Simulation summary

crystal	space group	method	result
Y5BiTe4	I4/mmm	r2SCAN+rVV10	bare Drude plasma energy 4.96 eV; minimum Drude plasma frequency over polarization directions 4.54 eV; energy of the lowest-lying plasmon 15.80 eV; solar absorptivity of the opaque material 51 %; luminous transmittance of a 10 nm thick film 67 %; spectral width of the hyperbolic regime 0.00 eV
RuCuAl2	P4/mmm	r2SCAN	bare Drude plasma energy 5.99 eV; minimum Drude plasma frequency over polarization directions 5.32 eV; energy of the lowest-lying plasmon 19.38 eV; plasmonic quality factor −ε_1/ε_2 at 633 nm 0.45; solar absorptivity of the opaque material 40 %; luminous transmittance of a 10 nm thick film 45 %